{"compound": "cubic In2O3", "system": "tungsten–carbon complex (W_{In}–C_{O})", "method": "HSE06", "remark": "a level of C_O–W_In may be missing; shallow levels aren't counted", "min. stable charge state [e]": 1}